First-principles data

At the DFT-PBEsol level, the (100) surface of tetragonal Cr2ScYO8 (I-4m2, #119) (slab thickness = 3.5 Å) shows a net spin moment of 0.2 μB per atom.